Calculated properties

1. InAlO3 (space group P63/mmc): PBEsol, with HSE06's band energies hole momentum relaxation time 10 fs, c-axis hole mobility (tetragonal, trigonal or hexagonal crystal) 15 cm²/(V s), μp along the axis of maximum hole mobility, from full matrix elements 15 cm²/(V s), magnitude of the thermoelectric power α for hole doping of 10¹⁸ cm⁻³ within that model 660 μV/K, hole density-of-states effective mass (HSE06 bands) 5.84 m₀, basal-plane electron mobility (tetragonal, trigonal or hexagonal crystal) 330 cm²/(V s)